Calculated properties

Formula & Space group & Functional & Width of the hyperbolic region [eV] & Average interband ε₂ between 800 and 2500 nm \\
\hline
CaNi₂Si & No. 63 & r2SCAN & 0.12 & 19 \\
Sc3Pd4Ga2 & C2/m & r2SCAN & 0.00 & 41 \\